First-principles data

formula  symmetry  theory  result
C14H15BrN2O  P21  r2SCAN+rVV10  C11 14.8 GPa; C12 4.6 GPa; C13 6.5 GPa; C22 21.3 GPa; C23 8.5 GPa; C33 20.6 GPa
YGe2 (yttrium germanide)  Cmcm  DFT (r2SCAN)  C44 56.2 GPa; C55 71.4 GPa; C66 58.0 GPa
Cl3 O10 Se2 Tb5  C2/m  DFT (r2SCAN)  C11 147 GPa; C12 72.6 GPa; C13 31.1 GPa; C22 173 GPa; C23 25.5 GPa; C33 102 GPa
Y2Co2Ru intermetallic  C2/c  DFT (r2SCAN)  C46 11.1 GPa
CaVO3 (calcium vanadium oxide)  P-1  r2SCAN+U  C24 -13.6 GPa; C25 27.8 GPa; C26 1.5 GPa; C34 -4.2 GPa; C35 -2.7 GPa; C36 -3.1 GPa
Cu4ZrSe4  I-42m  DFT (r2SCAN)  C11 104 GPa; C12 43.0 GPa; C13 51.4 GPa; C33 101 GPa; C44 32.0 GPa; C66 40.2 GPa
LaPd2Ge (lanthanum palladium germanide)  Pnma  DFT (r2SCAN)  C11 138 GPa; C12 87.1 GPa; C13 87.2 GPa; C22 180 GPa; C23 84.0 GPa; C33 142 GPa
NiPtAl2 intermetallic  Fm-3m  DFT (r2SCAN)  C11 217 GPa; C12 178 GPa; C44 106 GPa
LaIrPd  Imma  DFT (r2SCAN)  C44 63.7 GPa; C55 57.6 GPa; C66 34.3 GPa
Ba1 Cu2 O10 Pt1 Sr2 Y2  Cm  DFT (r2SCAN)  C44 41.2 GPa; C55 59.2 GPa; C66 38.3 GPa; C15 -29.6 GPa; C25 4.4 GPa; C35 -3.7 GPa
C36H34CoN2O6  P-1  r2SCAN+rVV10  C45 5.9 GPa; C46 -2.2 GPa; C56 -1.6 GPa
Cu3(SeO3)2Cl2  C2/m  r2SCAN+rVV10  C11 70.6 GPa; C12 21.5 GPa; C13 21.7 GPa; C22 210 GPa; C23 12.1 GPa; C33 33.8 GPa
KOH·4H2O  P21/c  r2SCAN+rVV10  C44 10.0 GPa; C55 9.6 GPa; C66 7.1 GPa; C15 -1.5 GPa; C25 1.9 GPa; C35 2.8 GPa
Y2VO5 (yttrium vanadium oxide)  P212121  r2SCAN+U  C44 47.0 GPa; C55 96.2 GPa; C66 76.1 GPa
Pd3Se2  R32  DFT (r2SCAN)  C11 150 GPa; C12 95.4 GPa; C13 60.8 GPa; C33 151 GPa; C44 34.8 GPa; C14 8.3 GPa
Nb15MoO40F  C2  DFT (r2SCAN)  C11 300 GPa; C12 128 GPa; C13 94.7 GPa; C22 303 GPa; C23 99.2 GPa; C33 278 GPa
NiPd intermetallic  C2/m  DFT (r2SCAN)  C11 291 GPa; C12 136 GPa; C13 149 GPa; C22 306 GPa; C23 148 GPa; C33 245 GPa
BaCuMg2Se4 (barium copper magnesium selenide)  Cmcm  DFT (r2SCAN)  C44 15.2 GPa; C55 20.0 GPa; C66 32.1 GPa
NiAs-type IrSn  P63/mmc  DFT (r2SCAN)  C11 215 GPa; C12 148 GPa; C13 132 GPa; C33 315 GPa; C44 106 GPa
Cl2 Np1 S2  C2/m  r2SCAN+rVV10  C44 8.7 GPa; C55 6.1 GPa; C66 17.6 GPa; C15 0.4 GPa; C25 -0.3 GPa; C35 -0.4 GPa
ScMo6S8  P1  DFT (r2SCAN)  C44 47.0 GPa; C55 22.1 GPa; C66 11.1 GPa; C15 4.5 GPa; C16 2.3 GPa
Fe2Pt5 intermetallic  C2/c  DFT (r2SCAN)  C11 309 GPa; C12 174 GPa; C13 191 GPa; C22 357 GPa; C23 178 GPa; C33 331 GPa
Ba4Cu2Sc2O9  Fmmm  DFT (r2SCAN)  C44 36.5 GPa; C55 25.3 GPa; C66 61.7 GPa
Ag6ZnF8 (silver zinc fluoride)  R-3  DFT (r2SCAN)  C11 97.3 GPa; C12 63.2 GPa; C13 68.4 GPa; C33 105 GPa; C44 16.7 GPa; C14 -5.5 GPa
NiCu5Au6 intermetallic  Immm  DFT (r2SCAN)  C11 211 GPa; C12 155 GPa; C13 121 GPa; C22 170 GPa; C23 157 GPa; C33 211 GPa
MgCd2Te3 (magnesium cadmium telluride)  Cc  r2SCAN+rVV10  C46 -5.2 GPa
As1 Ba2 Mg1 P1  Cmc21  r2SCAN+rVV10 and r2SCAN  C11 81.9 GPa; C12 22.5 GPa; C13 26.5 GPa; C22 62.2 GPa; C23 29.5 GPa; C33 64.3 GPa
NiCu intermetallic  P4/nmm  DFT (r2SCAN)  C11 322 GPa; C12 87.4 GPa; C13 159 GPa; C33 241 GPa; C44 111 GPa; C66 47.3 GPa
Ga2 Sb1 Te4  P4/nnc  r2SCAN+rVV10  C11 44.7 GPa; C12 5.5 GPa; C13 10.0 GPa; C33 67.0 GPa; C44 15.9 GPa; C66 15.1 GPa
Y8PtCu2  C2/m  DFT (r2SCAN)  C44 32.6 GPa; C55 7.1 GPa; C66 37.0 GPa; C15 -1.5 GPa; C25 0.1 GPa; C35 -7.7 GPa
In3MoO7 (indium molybdenum oxide)  P21  r2SCAN+U and HSE06  C46 17.3 GPa
Y2Pt9Sn intermetallic  P4/mmm  DFT (r2SCAN)  C11 266 GPa; C12 161 GPa; C13 163 GPa; C33 268 GPa; C44 89.2 GPa; C66 85.9 GPa